Computed values

Q: What does r2SCAN give for Sc3Ti4 in P63/m, no. 176?
A: The mean atoms-in-molecules (AIM) basin volume for Sc is 16.0 Å3 and the mean atoms-in-molecules (AIM) basin volume for Ti is 23.4 Å3.

Task: estimate the r2SCAN result for Ba3SrPt3 in R-3.
Answer: worst-axis resistivity scaling figure of merit ρ_0 × λ 73.0 ×10⁻¹⁶ Ω m² and charge-current spin polarization P_j 15 %